Zn$_{2}$LiNi$_{2}$Ca in P$\bar{3}$m1; PBEsol+DMFT; Sommerfeld coefficient: 7.422 mJ/(mol K²)